According to r2SCAN meta-GGA, Sr3Au4Ga4 (Immm) has a width of the energy range where the principal components of Re ε differ in sign of 0.00 eV and a mean interband ε″ (800–2500 nm) of 42.
According to r2SCAN meta-GGA, CaLaSn4 (Cmcm) has a width of the energy range where the principal components of Re ε differ in sign of 0.00 eV and a mean interband ε″ (800–2500 nm) of 46.
At the r2SCAN meta-GGA level, the Ca-Ag-Zn compound Ca2Ag5Zn2 (No. 123) shows a width of the energy range where the principal components of Re ε differ in sign of 0.00 eV and a mean interband ε″ (800–2500 nm) of 40.
According to r²SCAN+rVV10, palladium platinum telluride (PdPt4Te8) (No. 166) has a width of the energy range where the principal components of Re ε differ in sign of 0.00 eV and a mean interband ε″ (800–2500 nm) of 29.
According to r2SCAN meta-GGA, the Y-Mg-Au-Al compound Y2MgAu3Al4 (No. 115) has a width of the energy range where the principal components of Re ε differ in sign of 0.00 eV and a mean interband ε″ (800–2500 nm) of 26.
According to r2SCAN meta-GGA, Zr5Al4 (P63/mcm) has a width of the energy range where the principal components of Re ε differ in sign of 0.00 eV and a mean interband ε″ (800–2500 nm) of 35.
According to r2SCAN meta-GGA, the Mg-Pt-Ag compound Mg5Pt2Ag (No. 55) has a width of the energy range where the principal components of Re ε differ in sign of 0.00 eV and a mean interband ε″ (800–2500 nm) of 59.
According to r2SCAN meta-GGA, the Mg-Ag-In compound Mg3AgIn4 (No. 12) has a width of the energy range where the principal components of Re ε differ in sign of 0.00 eV and a mean interband ε″ (800–2500 nm) of 65.
At the r2SCAN meta-GGA level, the Au-Zn-Bi compound Au2Zn2Bi (No. 139) shows a width of the energy range where the principal components of Re ε differ in sign of 0.00 eV and a mean interband ε″ (800–2500 nm) of 46.
At the r2SCAN meta-GGA level, strontium rhodium platinum arsenide (Sr2Rh3PtAs4) (No. 115) shows a width of the energy range where the principal components of Re ε differ in sign of 0.00 eV and a mean interband ε″ (800–2500 nm) of 31.
At the r2SCAN meta-GGA level, the Ca-Rh-In compound CaRhIn (No. 189) shows a width of the energy range where the principal components of Re ε differ in sign of 0.00 eV and a mean interband ε″ (800–2500 nm) of 39.
At the r2SCAN meta-GGA level, ZnGaAl (C2/m) shows a width of the energy range where the principal components of Re ε differ in sign of 0.00 eV and a mean interband ε″ (800–2500 nm) of 62.
At the r2SCAN meta-GGA level, the Mg-Au-Ga-Sn compound Mg2Au4GaSn (No. 166) shows a width of the energy range where the principal components of Re ε differ in sign of 0.00 eV and a mean interband ε″ (800–2500 nm) of 66.
According to r2SCAN meta-GGA, lanthanum tungsten molybdenum carbide (La2WMoC3) (No. 8) has a width of the energy range where the principal components of Re ε differ in sign of 0.00 eV and a mean interband ε″ (800–2500 nm) of 33.
According to r2SCAN meta-GGA, the Mg-Pt-Al compound Mg2PtAl6 (No. 164) has a width of the energy range where the principal components of Re ε differ in sign of 0.00 eV and a mean interband ε″ (800–2500 nm) of 52.
According to r2SCAN meta-GGA, MgAgZnGa2 (Cmcm) has a width of the energy range where the principal components of Re ε differ in sign of 0.00 eV and a mean interband ε″ (800–2500 nm) of 75.
At the r2SCAN meta-GGA level, the La-Cu-Au-Ga compound LaCuAuGa2 (No. 44) shows a width of the energy range where the principal components of Re ε differ in sign of 0.00 eV and a mean interband ε″ (800–2500 nm) of 40.
At the r2SCAN meta-GGA level, monoclinic C5Nb6 (No. 12) shows a width of the energy range where the principal components of Re ε differ in sign of 0.00 eV and a mean interband ε″ (800–2500 nm) of 44.
According to r2SCAN meta-GGA, the Y-Pt-Ag compound Y5PtAg2 (No. 55) has a width of the energy range where the principal components of Re ε differ in sign of 0.00 eV and a mean interband ε″ (800–2500 nm) of 37.
According to r2SCAN meta-GGA, the Sr-Y-Zn compound SrYZn10 (No. 47) has a width of the energy range where the principal components of Re ε differ in sign of 0.00 eV and a mean interband ε″ (800–2500 nm) of 26.
At the r2SCAN meta-GGA level, Zn4GaAl7 (P-3m1) shows a width of the energy range where the principal components of Re ε differ in sign of 0.00 eV and a mean interband ε″ (800–2500 nm) of 67.
At the r2SCAN meta-GGA level, Zr2AuGa (P4/mmm) shows a width of the energy range where the principal components of Re ε differ in sign of 0.00 eV and a mean interband ε″ (800–2500 nm) of 34.
According to r2SCAN meta-GGA, C2GaSbTi4 (No. 187) has a width of the energy range where the principal components of Re ε differ in sign of 0.00 eV and a mean interband ε″ (800–2500 nm) of 40.
According to r2SCAN meta-GGA, YScPt2Ga2 (P-3m1) has a width of the energy range where the principal components of Re ε differ in sign of 0.00 eV and a mean interband ε″ (800–2500 nm) of 22.
According to r2SCAN meta-GGA, hafnium gallium tin carbide (Hf4GaSnC2) (No. 187) has a width of the energy range where the principal components of Re ε differ in sign of 0.00 eV and a mean interband ε″ (800–2500 nm) of 27.
At the r2SCAN meta-GGA level, scandium platinum antimonide (Sc6PtSb2) (No. 189) shows a width of the energy range where the principal components of Re ε differ in sign of 0.00 eV and a mean interband ε″ (800–2500 nm) of 28.
At the r2SCAN meta-GGA level, manganese nickel silicide (Mn2Ni3Si) (No. 194) shows a width of the energy range where the principal components of Re ε differ in sign of 0.00 eV and a mean interband ε″ (800–2500 nm) of 46.
At the r2SCAN meta-GGA level, the La-Pt-Cu compound La2PtCu (No. 11) shows a width of the energy range where the principal components of Re ε differ in sign of 0.00 eV and a mean interband ε″ (800–2500 nm) of 30.
At the r2SCAN meta-GGA level, the Mg-Ag-In compound Mg3Ag2In3 (No. 155) shows a width of the energy range where the principal components of Re ε differ in sign of 0.00 eV and a mean interband ε″ (800–2500 nm) of 69.
At the r2SCAN meta-GGA level, Ge2Ni8Si (No. 71) shows a width of the energy range where the principal components of Re ε differ in sign of 0.00 eV and a mean interband ε″ (800–2500 nm) of 49.
According to r²SCAN+rVV10, AsBiLa4Te2 (No. 10) has a width of the energy range where the principal components of Re ε differ in sign of 0.00 eV and a mean interband ε″ (800–2500 nm) of 3.8.
At the r2SCAN meta-GGA level, magnesium cobalt aluminum boride (Mg2Co5AlB2) (No. 127) shows a width of the energy range where the principal components of Re ε differ in sign of 0.00 eV and a mean interband ε″ (800–2500 nm) of 26.